According to Boltzmann equation in PET-MAD, on a structure that the potential relaxed and DFT didn't, MgZn2O3 (space group P3m1) (temperature: 300) has an average lattice thermal conductivity at 300 K from the Boltzmann transport equation with a machine-learned potential of 37.06 W/mK, a largest principal value of the lattice thermal conductivity tensor at 300 K (machine learning interatomic potential, phonon BTE) of 41.06 W/mK, a Boltzmann-transport lattice thermal conductivity κ$_l$ along the poorest-conducting direction at 300 K from a machine-learned force field of 29.07 W/mK, a ratio of maximum to minimum directional lattice thermal conductivity at 300 K from the Boltzmann transport equation with a machine learning interatomic potential of 1.41, an orientation-averaged phonon thermal conductivity at 300 K excluding phonon-isotope scattering (BTE with MLIP force constants) of 40.32 W/mK and a MLIP-BTE average phonon linewidth normalized by frequency at 300 K of 0.80 %.

According to Boltzmann equation in PET-MAD, on a structure that the potential relaxed and DFT didn't, LiBeN (space group F-43m) (temperature: 300) has an average lattice thermal conductivity at 300 K from the Boltzmann transport equation with a machine-learned potential of 19.51 W/mK, a largest principal value of the lattice thermal conductivity tensor at 300 K (machine learning interatomic potential, phonon BTE) of 19.51 W/mK, a Boltzmann-transport lattice thermal conductivity κ$_l$ along the poorest-conducting direction at 300 K from a machine-learned force field of 19.51 W/mK, a ratio of maximum to minimum directional lattice thermal conductivity at 300 K from the Boltzmann transport equation with a machine learning interatomic potential of 1.00, an orientation-averaged phonon thermal conductivity at 300 K excluding phonon-isotope scattering (BTE with MLIP force constants) of 19.73 W/mK and a MLIP-BTE average phonon linewidth normalized by frequency at 300 K of 3.55 %.

According to Boltzmann equation in PET-MAD, on a structure that the potential relaxed and DFT didn't, Zn4SeS3 (space group P-43m) (temperature: 300) has an average lattice thermal conductivity at 300 K from the Boltzmann transport equation with a machine-learned potential of 20.98 W/mK, a largest principal value of the lattice thermal conductivity tensor at 300 K (machine learning interatomic potential, phonon BTE) of 20.98 W/mK, a Boltzmann-transport lattice thermal conductivity κ$_l$ along the poorest-conducting direction at 300 K from a machine-learned force field of 20.98 W/mK, a ratio of maximum to minimum directional lattice thermal conductivity at 300 K from the Boltzmann transport equation with a machine learning interatomic potential of 1.00, an orientation-averaged phonon thermal conductivity at 300 K excluding phonon-isotope scattering (BTE with MLIP force constants) of 22.50 W/mK and a MLIP-BTE average phonon linewidth normalized by frequency at 300 K of 1.60 %.